Computed values

At the DFT-PBEsol level, tetragonal intermetallic FeCu12In3 (P4/mmm) shows a lowest zone-center optical phonon frequency (negative if imaginary) of 59.97 cm-1.